| compound | space group | theory | remark | result |
|---|---|---|---|---|
| intermetallic Mg2Al | Pnma | SevenNet-l3i5 (machine-learned potential) | - | G_H 11.42 GPa; VRH Young's modulus 31.41 GPa; structural energy difference relative to the C2/c form 7.51 meV per atom; ν_VRH 0.375; polycrystalline longitudinal sound velocity 5.328 km/s; polycrystalline transverse sound velocity 2.382 km/s |
| cesium zinc iodide (CsZnI3) | Cmc21 | LDA | - | G_H 6.63 GPa; VRH Young's modulus 17.05 GPa; ν_VRH 0.287; polycrystalline longitudinal sound velocity 2.131 km/s; polycrystalline transverse sound velocity 1.165 km/s |
| intermetallic Nb3Mo2Rh | Cmmm | MACE-MPA-0 (machine-learned potential) | - | G_H 83.08 GPa; VRH Young's modulus 223.6 GPa; ν_VRH 0.346; polycrystalline longitudinal sound velocity 6.078 km/s; polycrystalline transverse sound velocity 2.950 km/s; elastic Debye temperature θ_D 386.7 K |
| Hf5CoZn4 | P4/mmm | SevenNet-l3i5 (machine-learned potential) | doubtful: it relaxed to a cell whose proportions differ from the given one's by over 8% | G_H 22.59 GPa; VRH Young's modulus 63.91 GPa; elastic stiffness constant C11 159.0 GPa; elastic stiffness constant C12 108.3 GPa; elastic stiffness constant C13 114.7 GPa; elastic stiffness constant C33 134.0 GPa |
| zirconium tungsten germanide (Zr2WGe2) | P4/mbm | PET-MAD-S 1.6 (machine-learned potential) | - | G_H 99.30 GPa; VRH Young's modulus 241.6 GPa; elastic stiffness constant C11 292.8 GPa; elastic stiffness constant C12 88.92 GPa; elastic stiffness constant C13 79.60 GPa; elastic stiffness constant C33 212.3 GPa |
| InGa2SbAs2 | Cm | r2SCAN | - | G_H 35.98 GPa; VRH Young's modulus 89.98 GPa; ν_VRH 0.251; Vickers hardness H_V from an empirical formula 5.433 GPa; polycrystalline longitudinal sound velocity 4.442 km/s |
| barium gold indium germanide (BaAuIn2Ge) | I4mm | SevenNet-0 (machine-learned potential) | - | G_H 8.18 GPa; VRH Young's modulus 22.94 GPa; elastic stiffness constant C11 47.05 GPa; elastic stiffness constant C12 32.21 GPa; elastic stiffness constant C13 34.33 GPa; elastic stiffness constant C33 54.45 GPa |
| SiGe | Pmma | BLYP | - | G_H 52.38 GPa; VRH Young's modulus 122.5 GPa; ν_VRH 0.170; Vickers hardness H_V from an empirical formula 7.909 GPa; polycrystalline longitudinal sound velocity 6.047 km/s; polycrystalline transverse sound velocity 3.813 km/s |
| lithium gold chloride (LiAuCl2) | R-3m | SevenNet-0 (machine-learned potential) | - | G_H 4.39 GPa; VRH Young's modulus 12.11 GPa; elastic stiffness constant C11 17.96 GPa; elastic stiffness constant C12 6.95 GPa; elastic stiffness constant C13 16.39 GPa; elastic stiffness constant C33 75.51 GPa |
| indium manganese vanadium fluoride (InMnVF6) | P312 | PET-OMat-S (machine-learned potential) | - | G_H 13.00 GPa; VRH Young's modulus 34.11 GPa; elastic stiffness constant C11 68.06 GPa; elastic stiffness constant C12 38.29 GPa; elastic stiffness constant C13 18.65 GPa; elastic stiffness constant C33 27.37 GPa |
| Pd3CoPtNi5 | Pm | PET-OMat-S (machine-learned potential) | - | G_H 75.10 GPa; VRH Young's modulus 198.7 GPa; ν_VRH 0.323; polycrystalline longitudinal sound velocity 5.043 km/s; polycrystalline transverse sound velocity 2.581 km/s; elastic Debye temperature θ_D 368.3 K |
| cesium sodium terbium chloride (Cs2NaTbCl6) | Fm-3m | PBEsol+U+D3(BJ) | - | G_H 13.49 GPa; VRH Young's modulus 34.22 GPa; elastic stiffness constant C11 53.48 GPa; elastic stiffness constant C12 10.23 GPa; elastic stiffness constant C44 9.74 GPa; largest atomic spin magnetic moment 5.950 Bohr magnetons |